Calculated properties

MnFeNi2 in Pmmm, (110) surface, 4.2 Å film
functional: optB88-vdW
work function: 4.4 eV

CoGeNiSi in Pmc21, (010) face, 17.5 Å thick film
functional: vdW-DF2
work function: 4.2 eV

orthorhombic PtSi in Pnma, (010) surface, 5.4 Å film
functional: optB88-vdW
work function: 5.0 eV
observed: PtSi (Pnma): work function = 5.4 eV (approximate mid-value of reported values)

PdPtSTe in R3m, two-dimensional (2D) nanosheet, thickness of 2 layers
functional: r2SCAN+D3(BJ)
remark: doubtful
work function: 5.7 eV